First-principles data

ordered GaAs0.75Sb0.25 (Pmm2, no. 25); GFN1-xTB (tight binding); unit-cell volume 202.0 Å³; number of atoms in the cell 8
UCsTe2Cl (P2_1/m, no. 11); r²SCAN+rVV10; conventional cell volume 393.6 Å³; number of atoms in the cell 10
L10 CuNi; DFT-PBEsol; unit cell volume (2 atoms) 21.49 Å³
AlGeVO6 (C2, no. 5); DFT-r2SCAN; volume of the unit cell (36 atoms) 646.6 Å³; volume per atom 17.96 Å³
rhombohedral Bi2Se3 (R-3m); r²SCAN+rVV10; unit-cell volume (hexagonal axes) 436.4 Å³; number of formula units Z 3
KNO3 (nitrate of potash) (I4cm, no. 108); DFT-PBE; unit cell volume 305.8 Å³; number of formula units Z 4
Gd3CeS6 (P2_1/m, no. 11); DFT-r2SCAN; conventional cell volume (20 atoms) 490.2 Å³
NbTa3N4 (P-6m2, no. 187); DFT-r2SCAN; volume of the unit cell 86.32 Å³; number of formula units Z 1
AlAsO4 (aluminium arsenate) (P2_1, no. 4); DFT-HSE06; cell volume (12 atoms) 186.2 Å³; volume per atom 15.52 Å³
B2SbAs (Cm, no. 8); DFT-PBEsol; volume of the conventional unit cell 377.1 Å³; number of formula units Z 6; volume per atom 15.71 Å³
TlZn5Ba5 (P-6m2, no. 187); DFT-r2SCAN; unit cell volume (Z = 1) 350.5 Å³
ZnMg7O8 (P2/m, no. 10); PBE+D3(BJ); conventional cell volume 152.3 Å³; number of formula units Z 1
IrRu (Pmmn, no. 59); DFT-r2SCAN; unit-cell volume (Z = 2) 55.40 Å³
NiCo2Hf3Si3 (P3m1, no. 156); DFT-r2SCAN; unit cell volume 145.2 Å³; number of atoms in the cell 9; volume per atom 16.13 Å³
RhIrSrO6 (P312, no. 149); DFT-PBEsol; conventional cell volume (Z = 1) 122.9 Å³; volume per atom 13.65 Å³
GeSb6Te10 (R-3m); r²SCAN+rVV10; volume of the conventional unit cell (hexagonal axes) 1633 Å³; number of atoms in the cell 51; volume per atom 32.02 Å³
Ru6TaN7 (R-3, no. 148); DFT-PBEsol; volume of the unit cell (hexagonal axes, Z = 3) 416.2 Å³
Sn2Mo3Ti (P3m1, no. 156); DFT-r2SCAN; conventional cell volume 1550 Å³; number of atoms in the cell 78; volume per atom 19.87 Å³
V3Al3O8 (R-3m, no. 166); DFT-r2SCAN; unit cell volume (hexagonal axes, Z = 3) 408.7 Å³
WMoIrRh (Pmmm); r²SCAN+SOC; unit cell volume 58.74 Å³; number of atoms in the cell 4
YSc7N8 (P4/mmm); PET-OMat-S (machine-learned potential); unit-cell volume 191.6 Å³; number of formula units Z 1
Cr3N (P6_322, no. 182); DFT-r2SCAN; volume of the unit cell 80.03 Å³; number of atoms in the cell 8
CuSiTe2 (P3m1, no. 156); DFT-r2SCAN; conventional cell volume (4 atoms) 96.56 Å³; volume per atom 24.14 Å³
Zn6SSe2Te3 (P3m1); PET-OMat-S (machine-learned potential); unit cell volume (12 atoms) 311.7 Å³